Simulation summary

Si7Ge [#215]
functional: GFN1-xTB (tight binding)
cell volume V: 178.3 Å³
number of formula units Z: 1

MoSSe [#186]
functional: PET-OMAD-S+D3(BJ) (machine-learned potential)
cell volume V (Z = 2): 104.4 Å³
volume per atom: 17.41 Å³

Pd6HfY [#123]
functional: DFT (r2SCAN)
cell volume V: 131.5 Å³
number of atoms in the cell: 8

MoNb2HfC4 [#12]
functional: DFT (PBEsol)
cell volume V (16 atoms): 176.6 Å³

Ba2Sb2O7 [#74]
functional: DFT (r2SCAN)
cell volume V (Z = 4): 652.1 Å³
volume per atom: 14.82 Å³

Zr5TiN6 [C2/m]
functional: DFT (r2SCAN)
cell volume V (24 atoms): 280.1 Å³

SnPb4S5 [#12]
functional: PET-OMAD-S (machine-learned potential)
cell volume V: 505.9 Å³
number of formula units Z: 2
volume per atom: 25.30 Å³

scandium sesquichloride [#12]
functional: vdW-DF3-opt2
cell volume V (Z = 4): 437.6 Å³
volume per atom: 21.88 Å³

cubic strontium stannate [#221]
functional: DFT (PBEsol)
cell volume V (5 atoms): 68.30 Å³

CaB2ZrO6 [#167]
functional: DFT (r2SCAN)
cell volume V (hexagonal axes): 687.2 Å³
number of formula units Z: 6

MnFeLiO4 [#74]
functional: DFT (PBE)
cell volume V (Z = 4): 279.0 Å³

InBiSr2O6 [#201]
functional: DFT (r2SCAN)
cell volume V (Z = 4): 572.8 Å³

Cu2CeLaO2Se2 [#99]
functional: DFT (r2SCAN)
cell volume V: 143.4 Å³
number of atoms in the cell: 8
volume per atom: 17.92 Å³

CdSnSb2 [I-42d]
functional: DFT (r2SCAN)
cell volume V: 559.7 Å³
number of atoms in the cell: 16

RuCs2Cl4Br2 [#139]
functional: DFT (PBEsol)
cell volume V: 541.0 Å³
number of atoms in the cell: 18

AuKSb [#59]
functional: DFT (r2SCAN)
cell volume V (Z = 4): 387.8 Å³
volume per atom: 32.32 Å³

LuNa3F6 [#148]
functional: DFT (r2SCAN)
cell volume V (hexagonal axes): 441.0 Å³
number of formula units Z: 3

FrRb2Ag3Sb2 [R-3m]
functional: PET-MAD-S 1.6 (machine-learned potential)
cell volume V (hexagonal axes, Z = 3): 854.5 Å³

ZnNb4SiC2 [#187]
functional: DFT (r2SCAN)
cell volume V (8 atoms): 114.1 Å³

ordered Mg0.5Cd0.5Se0.5Te0.5 [#9]
functional: DFT (r2SCAN)
cell volume V: 493.0 Å³
number of atoms in the cell: 16
volume per atom: 30.81 Å³

CoPdPtNi [Pm]
functional: DFT (PBEsol)
cell volume V (8 atoms): 102.1 Å³

Ca3SrS4 [#65]
functional: PET-MAD-S 1.6 (machine-learned potential)
cell volume V: 389.4 Å³
number of formula units Z: 2

Sn2W [#70]
functional: r2SCAN+rVV10
cell volume V (48 atoms): 992.0 Å³
volume per atom: 20.67 Å³

MgZn3S4 [Amm2]
functional: DFT (r2SCAN)
cell volume V: 325.2 Å³
number of atoms in the cell: 16

IrFe [#187]
functional: DFT (r2SCAN)
cell volume V (2 atoms): 26.48 Å³
volume per atom: 13.24 Å³

matlockite-type BaClF [P4/nmm]
functional: LAK
cell volume V (Z = 2): 142.8 Å³
volume per atom: 23.80 Å³

Sc2CdSeTe3 [#1]
functional: hybrid DFT (HSE06)
cell volume V (Z = 1): 250.1 Å³
volume per atom: 35.73 Å³

Zn2CuO3 [#6]
functional: DFT (r2SCAN)
cell volume V (Z = 12): 822.2 Å³

lithium iron(III) phosphate [#14]
functional: r2SCAN+U
cell volume V: 888.8 Å³
number of atoms in the cell: 80
volume per atom: 11.11 Å³

TiO2(B) [C2/m]
functional: optB88-vdW
cell volume V: 290.6 Å³
number of atoms in the cell: 24
volume per atom: 12.11 Å³

Hf4GeC2P [#187]
functional: DFT (r2SCAN)
cell volume V (Z = 1): 124.1 Å³

Ga2InS3 [#12]
functional: optPBE-vdW
cell volume V (24 atoms): 589.3 Å³